First-principles data

crystal & space group & system & functional & remark & E$_{f}$ [eV per atom] \\
\hline
Ba2AcSF5 & P4/nmm & - & SCAN & - & -3.96 \\
RuBC & Pmm2 & 1 + 1 superlattice & DFT (r2SCAN) & - & 0.36 \\
HfNiP & P$\bar{6}$m2 & - & rSCAN & - & -1.18 \\
Zr$_{0.938}$Nb$_{0.062}$O$_{2}$ & P2$_{1}$/c & substitutionally disordered alloy & DFT (r2SCAN) & - & -3.67 \\
Sc$_{2}$SiO$_{5}$ & Pnnm & - & HSEsol & - & -3.51 \\
CeMgS$_{3}$ & P2$_{1}$/m & - & DFT (r2SCAN) & - & -1.84 \\
monoclinic BiMnO$_{3}$ & C2/c & - & MS2 & - & -1.55 \\
WPtCu & P4/nmm & - & DFT (PBEsol) & - & -0.16 \\
YCuMg3S5 & Pnnm & - & DFT (r2SCAN) & - & -1.61 \\
PdPtGe$_{2}$ & P2$_{1}$/m & - & DFT (r2SCAN) & - & -0.46 \\
CaB$_{2}$C$_{6}$ & Amm2 & - & r²SCAN+rVV10 & - & -0.19 \\
Rb2MgSiTe2Se2 & P21212 & - & r²SCAN+rVV10 & - & -1.04 \\
AuBi & P6$_{3}$/mmc & - & r²SCAN-L & - & -0.01 \\
Cs3La2YSe6 & C2/m & - & r²SCAN+rVV10 & - & -2.07 \\
Ca$_{2}$PtAu & P2$_{1}$/m & - & MS0 & doubtful: it includes the strain energy of another functional's geometry & -0.83 \\
C14H18BrClN2 & P-1 & - & r²SCAN+rVV10 & - & -0.06 \\
Ag$_{3}$AsSe$_{4}$ & P$\bar{4}$3m & - & r²SCAN+rVV10 & - & -0.03 \\
CsPo & Pbam & - & DFT (PBEsol) & - & -0.74 \\
RbCdYBr$_{6}$ & P312 & - & PET-MAD-S 1.6 (machine-learned potential) & - & -1.90 \\
mixed-valence perovskite CsAuI$_{3}$ & - & - & DFT (PBE) & - & -0.73 \\
YAuSe2 & Pc & - & DFT (r2SCAN) & - & -1.30 \\
MgZrCu & P4/nmm & - & PET-OMat-S (machine-learned potential) & - & -0.12 \\
Ba$_{3}$PbO$_{5}$ & P$\bar{4}$3m & - & MS2 & - & -2.06 \\
FePd$_{3}$Au & C2/c & - & DFT (r2SCAN) & - & -0.12 \\
BeZnGeSiAs$_{4}$ & I$\bar{4}$ & - & LAK & doubtful: it includes the strain energy of another functional's geometry & -0.23 \\
MnH₂I₄ & P1̄, No. 2 & - & r²SCAN+U+rVV10 & - & -0.33 \\
Fe$_{4}$Al$_{3}$Ge & P4/mmm & - & DFT (PBEsol) & - & -0.32 \\
SbB$_{3}$As$_{4}$ & P$\bar{4}$m2 & - & DFT (LDA) & - & 0.15 \\
Zr$_{6}$Co$_{2}$Rh & Immm & - & DFT (r2SCAN) & - & -0.29 \\
Au2Cu & Pnma & - & DFT (r2SCAN) & doubtful: it includes the strain energy of another functional's geometry & -0.03 \\
V$_{13}$S$_{24}$ & C2/m & - & DFT (r2SCAN) & - & -1.05 \\
Ba$_{2}$ZrO$_{3}$ & Immm & - & DFT (r2SCAN) & - & -2.88 \\